First-principles data

Formula; Space group; Case; Theory; W_adh with Mg(0001) (DFT, r²SCAN) [J/m²]
Sc3ZnO; Pm-3m; partner: Mg(0001); r2SCAN meta-GGA; 1.95